{"compound": "Cs2LiCo(CN)6", "space_group": "Fm-3m", "method": "r2SCAN", "cell volume V (Z = 4) [Å³]": 1146}